Calculated properties

Formula & Space group & Theory & Result \\
\hline
orthorhombic indium phosphate (InPO$_{4}$) & Pnma, orthorhombic & r2SCAN meta-GGA & electron Frohlich coupling 2.35; electron polaron binding 136 meV; electron polaron mass 0.66 m_e; mean longitudinal polar phonon 56 meV \\
tetragonal Sr$_{2}$Ca$_{2}$As$_{2}$O & I4/mmm, tetragonal & r2SCAN+rVV10 and r2SCAN & electron Frohlich coupling 1.07; electron polaron binding 34 meV; electron polaron mass 0.33 m_e; hole Frohlich coupling 1.61; hole polaron binding 51 meV \\